{"formula": "hafnium triselenide", "sg": "P21/m", "case": "Sb_Se, 2e site (0.61, 0.25, 0.83)", "xc": "DD-RSH-CAM", "(3+/2+) thermodynamic transition level above the valence band edge [eV]": 0.10, "(3+/2+) thermodynamic transition level below the conduction band edge [eV]": 0.91, "(2+/1+) thermodynamic transition level above the valence band edge [eV]": 0.17, "(2+/1+) thermodynamic transition level below the conduction band edge [eV]": 0.85, "(1+/0) thermodynamic transition level above the valence band edge [eV]": 0.50, "(1+/0) thermodynamic transition level below the conduction band edge [eV]": 0.51}
{"formula": "sillenite Bi12TiO20", "case": "Bi_Ti", "xc": "r2SCAN with HSE06 band edges", "remark": "further charges may be stable", "(1+/1−) thermodynamic transition level above the valence band edge [eV]": 1.39, "(1+/1−) thermodynamic transition level below the conduction band edge [eV]": 2.14}